First-principles data

At the DFT (r2SCAN) level, VAsO4 (space group Pbcn) shows a magnetic moment of 0.00 μB per formula unit.
According to DFT (r2SCAN), Co$_5$Hg (space group Cmmm, no. 65) (remark: another spin order may be lower) has a magnetic moment of 9.11 μB per formula unit.
According to DFT (r2SCAN), HgGa$_2$O$_4$ (space group Fd$\bar{3}$m, no. 227) has a magnetic moment of 0.00 μB per formula unit.
At the r2SCAN+rVV10 level, Li$_{15}$Mg$_4$Ge (space group P4/mmm, no. 123) (remark: the magnetic order is undecided) shows a magnetic moment of 0.71 μB per formula unit.
At the r2SCAN+U level, La$_2$TiO$_5$ (space group P2$_1$/m, no. 11) shows a magnetic moment of 0.00 μB per formula unit.
According to DFT (r2SCAN), Eu$_2$GdSbO$_6$ (space group I4/m, no. 87) has a magnetic moment of 21.0 μB per formula unit.
At the PBE0 level, Sr$_{23}$BeZr$_4$O$_{32}$ (space group Cm, no. 8) shows a magnetic moment of 0.00 μB per formula unit.
At the DFT (r2SCAN) level, TlAgSe (space group Pnma, no. 62) shows a magnetic moment of 0.00 μB per formula unit.
According to DFT-PBEsol, A15 Nb$_3$Sn (space group Pm$\bar{3}$n, no. 223) has a magnetic moment of 0.00 μB per formula unit.
At the DFT (r2SCAN) level, TlCu$_2$VS$_4$ (space group P$\bar{4}$2m, no. 111) shows a magnetic moment of 0.00 μB per formula unit.
At the DFT (r2SCAN) level, SrAlSiF (space group P3m1) shows a magnetic moment of 0.00 μB per formula unit.
At the HSEsol level, KCdAs (space group P4/nmm, no. 129) shows a magnetic moment of 0.00 μB per formula unit.
According to r2SCAN+rVV10, Ca$_2$CuGe$_2$ (space group C2/m, no. 12) has a magnetic moment of 0.00 μB per formula unit.
At the HSE06+D3 level, Be$_2$AsI (space group P$\bar{3}$m1, no. 164) shows a magnetic moment of 0.00 μB per formula unit.
According to PBEsol+SOC, MgTaCo$_6$ (space group P4/mmm, no. 123) (remark: another spin order may be lower) has a magnetic moment of 6.38 μB per formula unit.
According to DFT (r2SCAN), Ac3AlC (space group Pm-3m) has a magnetic moment of 0.00 μB per formula unit.
According to r2SCAN+rVV10, RbAsF$_6$ (space group R$\bar{3}$, no. 148) has a magnetic moment of 0.00 μB per formula unit.
At the DFT (r2SCAN) level, Ti$_2$MoFe (space group P4/mmm, no. 123) shows a magnetic moment of 0.00 μB per formula unit.
At the DFT (r2SCAN) level, GdAl$_4$ (space group Imma, no. 74) shows a magnetic moment of 0.00 μB per formula unit.
According to optPBE-vdW, TiCo$_2$Al$_2$ (space group R3m, no. 160) (remark: another spin order may be lower) has a magnetic moment of 1.09 μB per formula unit.
At the DFT-PBE level, PbSiF6 (space group I-4) shows a magnetic moment of 0.00 μB per formula unit.
According to DFT (r2SCAN), Sc2TcIn (space group P4/mmm) has a magnetic moment of 0.00 μB per formula unit.
According to DFT (r2SCAN), AlF$_3$ (space group R3, no. 146) has a magnetic moment of 0.00 μB per formula unit.
According to DFT (r2SCAN), CaNiIn$_4$ (space group Cmcm, no. 63) has a magnetic moment of 0.00 μB per formula unit.
At the hybrid DFT (HSE06) level, Mn$_3$Ir (space group Pm$\bar{3}$m, no. 221) shows a magnetic moment of 13.37 μB per formula unit.
According to DFT (r2SCAN), Ca$_2$Pd(PO$_4$)$_2$ (space group C2/m, no. 12) has a magnetic moment of 0.00 μB per formula unit.
At the hybrid DFT (HSE06) level, Nd$_2$O$_3$ (space group C2/m, no. 12) shows a magnetic moment of 0.00 μB per formula unit.
According to CAM-B3LYP, Rb$_2$AgHoF$_6$ (space group I4/m, no. 87) (remark: another spin order may be lower) has a magnetic moment of 4.0 μB per formula unit.
According to r2SCAN+rVV10, Y$_6$ZnTe$_2$ (space group Pnma, no. 62) has a magnetic moment of 0.02 μB per formula unit.
According to DFT (LDA), Ba2CuAgNi2F12 (space group C2) (remark: another spin order may be lower) has a magnetic moment of 6.00 μB per formula unit.
At the vdW-DF-C09 level, CoCu$_3$ (space group Cmmm, no. 65) (remark: another spin order may be lower) shows a magnetic moment of 1.43 μB per formula unit.
At the DFT (LDA) level, Fe$_2$AlO$_4$ spinel shows a magnetic moment of 9.00 μB per formula unit.